crystal & space group & system & functional & result & experiment \\
\hline
Ti2Nb & I4/mmm & (001) surface, 4.4 Å film & r²SCAN & calculated energy gap 0.0 eV & bulk Ti2Nb (phase not stated): band gap = 0 eV (a metal, no gap) \\
YbMg2Cu9 & P63/mmc & - & r²SCAN & average Bader volume of Yb 15.4 Å³; average Bader volume of Mg 6.3 Å³; average Bader volume of Cu 15.8 Å³ & - \\
Ca₅As₄P₄ (110) surface & C2/m, monoclinic & P termination above As & r²SCAN & work function 4.0 eV & - \\
SrEr₂O₄ & Pnma, orthorhombic & T = 300 K & r²SCAN & phonon frequency below which 50% of the heat is carried 62 cm^-1; phonon frequency below which 90% of the heat is carried 148 cm^-1 & - \\